Simulation summary

triclinic Nb2 V5 W4 [P-1] was studied in r²SCAN, where its width of the hyperbolic region equals 0.00 eV and its interband ε2 averaged over 800–2500 nm equals 41.

Within r²SCAN, orthorhombic Ac2 H1 N3 Ti1 [Immm] is found to have a nearest-neighbour Ti–H distance of 1.92 Å, a nearest-neighbour Ti–N distance of 2.03 Å and a nearest-neighbour Ac–N distance of 2.66 Å.

Within MACE-MPA-0 (machine-learned potential), ZrSi3CGe3 [Pmm2] (remark: without LO-TO splitting) is found to have a highest Γ-point phonon frequency of 577 cm⁻¹.

tetragonal Ag15 N32 P15 Si1 Zn1 [I-4] was studied in r2SCANh, where its net spin moment equals 0.00 Bohr magnetons per atom.

Within PBEsol, Cs2LiRhF6 [P-3m1] is found to have an elastic stiffness coefficient c33 of 63.27 GPa, an elastic stiffness coefficient c44 of 4.11 GPa and a Poisson's ratio νH in the Hill approximation of 0.335.

Hf3VIn2C2 [P3m1] was studied in r²SCAN, where its nearest-neighbour V–C distance equals 2.12 Å, its nearest-neighbour Hf–C distance equals 2.24 Å, its nearest-neighbour V–In distance equals 2.96 Å and its nearest-neighbour Hf–In distance equals 3.13 Å.

Within r²SCAN, Ti2CO [R-3m] is found to have an enthalpy of formation of -1.96 eV/atom.

W3Nb/amorphous SiO2 was studied in r2SCAN with HSE06 band edges (remark: a learned potential made the glass; doubtful), where its Schottky barrier height for holes equals 5.053 eV.

monoclinic B3 O6 Y1 [C2/c] was studied in r2SCAN+rVV10, where its calculated energy band gap equals 6.26 eV.

Within HSE06, tetragonal Ir1 Mn1 Pt6 [I4/mmm] (remark: doubtful: it includes the strain energy of another functional's geometry) is found to have an enthalpy of formation of -0.29 eV/atom.

orthorhombic Cl1 O3 Pb1 V1 [Pnma] (calculated at 300 K) was studied in r2SCAN+rVV10, where its frequency at 50% cumulative lattice thermal conductivity for 100 nm grains equals 235 cm⁻¹ and its frequency at 90% cumulative lattice thermal conductivity for 100 nm grains equals 494 cm⁻¹.

Within r2SCAN + spin-orbit coupling, monoclinic Ba2 Cu5 S6 Y1 [C2/m] (remark: The undoped crystal's own electrons and holes change the coefficient by 10 μV/K or more up to 10¹⁸ per cm³ at 900 K, and the second set's often at heavier doping and lower temperature too. Those values hang on the gap, and on giving electrons and holes the same relaxation time. r2SCAN usually makes a gap too narrow. HSE06 gives these bands a gap of 1.83 eV) is found to have a thermoelectric power of the undoped crystal at 600 K with density-of-states scattering of -533 uV/K and a thermoelectric power of the undoped crystal at 900 K with density-of-states scattering of -498 uV/K.

Within PBEsol, tetragonal Fe1 Mn1 Ni6 [P4/mmm] is found to have a calculated energy band gap of 0.00 eV.

cubic GeTe was studied in TASK, where its median energy of optical transitions equals 1.267 eV.

Within r2SCAN+rVV10 with HSE06 band edges, S on the Ga site in monoclinic Ga2 S2 Te1 [Cc] (on the 4a site, fractional coordinates 0, 0.07, 0) is found to have a (−2/−3) defect level above the top of the valence band of 1.94 eV and a (−2/−3) defect level below the bottom of the conduction band of 0.59 eV.

3R-AgAlO2 was studied in r²SCAN, where its in-plane electron effective mass m*ab equals 1.1 mₑ and its electron mass parallel to the c-axis equals 0.27 mₑ.

orthorhombic Ge1 Ra2 [Pnma] was studied in r²SCAN, where its Ge 4s orbital occupancy per atom equals 1.8, its centre of gravity of the occupied Ge 4s states with respect to the Fermi energy equals -7.15 eV, its Ge 4p orbital occupancy per atom equals 4.3 and its centre of gravity of the occupied Ge 4p states with respect to the Fermi energy equals -1.00 eV.

Electrons in SrO2 [C2/c] was studied in r2SCAN + spin-orbit coupling, where its highest power factor normalised by the relaxation time at 300 K equals 39 ×10¹⁰ W/(m K² s), its highest power factor normalised by the relaxation time at 600 K equals 81 ×10¹⁰ W/(m K² s) and its highest power factor normalised by the relaxation time at 900 K equals 110 ×10¹⁰ W/(m K² s).

orthorhombic Cu1 Fe1 Ni3 [Imm2] was studied in PET-OMat-S (machine-learned potential), where its enthalpy of formation equals -0.01 eV/atom.

rhombohedral Co8 Cu1 Zr3 [R3m] was studied in r²SCAN, where its shear elastic modulus equals 38 GPa and its Young modulus equals 106 GPa.

Within r2SCAN with HSE06 band edges, a Ca vacancy in orthorhombic ordered Sr0.5Ca0.5CO3 [Pmc21] (remark: further charges may be stable) is found to have a photoluminescence linewidth at 300 K for recombination of a conduction-band electron with the defect in charge state -1 of 0.76 eV.

cubic Pd1 Pt1 Ti6 [Pm-3] was studied in MACE-MPA-0 (machine-learned potential), where its isotropic shear modulus μ (Hill approximation) equals 58.92 GPa, its isotropic Young's modulus in the Voigt–Reuss–Hill (VRH) scheme equals 158.2 GPa, its elastic stiffness coefficient c11 equals 232.6 GPa, its elastic stiffness coefficient c12 equals 135.3 GPa, its elastic stiffness coefficient c44 equals 66.97 GPa and its Poisson's ratio νH in the Hill approximation equals 0.343.

tetragonal Br2 Cl4 Rb2 Re1 [I4/mmm] was studied in r2SCAN+rVV10, where its energy offset ΔE to the next same-spin valence band equals 0.13 eV.

Within r²SCAN, rhombohedral Be1 S1 [R3m] is found to have a single-crystal elastic constant C11 of 200 GPa, a single-crystal elastic constant C12 of 53.2 GPa, a single-crystal elastic constant C13 of 39.0 GPa, a single-crystal elastic constant C33 of 215 GPa, a single-crystal elastic constant C44 of 62.3 GPa and a single-crystal elastic constant C14 of 13.8 GPa.

cubic Cu3 Hf1 S4 [P-43m] was studied in PBEsol, where its room-temperature resistivity equals 102.1 uOhm cm.

Within r2SCAN shifted to the HSE06 gap, trigonal As2 O8 Rb1 Sb1 [P-3] is found to have a refractive index perpendicular to the c axis at 589 nm of 1.69 and a real part of the refractive index for E ∥ c at 589 nm of 1.75.

Within LDA, ilmenite-type ZnTiO3 [R-3] (-1% uniaxial strain along [0001]) (remark: doubtful) is found to have an orientationally averaged effective hole mass (harmonic average) of 1.420 mₑ.

Within r²SCAN, orthorhombic Co1 Ni4 Pt1 [Imma] is found to have a net spin moment of 0.87 Bohr magnetons per atom.

triclinic Cs2 Li2 O4 Ti1 [P-1] was studied in r²SCAN, where its single-crystal elastic constant C11 equals 92.3 GPa, its single-crystal elastic constant C12 equals 20.7 GPa, its single-crystal elastic constant C13 equals 33.0 GPa, its single-crystal elastic constant C22 equals 83.1 GPa, its single-crystal elastic constant C23 equals 30.8 GPa and its single-crystal elastic constant C33 equals 41.9 GPa.

rhombohedral Pt1 Sc2 Zn16 [R3m] was studied in r²SCAN, where its reflectivity at 450 nm equals 56 %, its reflectivity at 550 nm equals 54 %, its reflectivity at 633 nm equals 54 % and its reflectivity at 650 nm equals 55 %.

Within r²SCAN, monoclinic B1 Ni2 [C2/m] is found to have a single-crystal elastic constant C11 of 360 GPa, a single-crystal elastic constant C12 of 240 GPa, a single-crystal elastic constant C13 of 175 GPa, a single-crystal elastic constant C22 of 325 GPa, a single-crystal elastic constant C23 of 213 GPa and a single-crystal elastic constant C33 of 365 GPa.

Within r2SCAN+rVV10 with HSE06 band edges, P-3m1 CaMg2Sb2(0001) on I-42d ZnGeP2(110) is found to have an Ev(CaMg2Sb2) - Ev(ZnGeP2) of 0.44 eV and an Ec(CaMg2Sb2) - Ec(ZnGeP2) of -0.25 eV.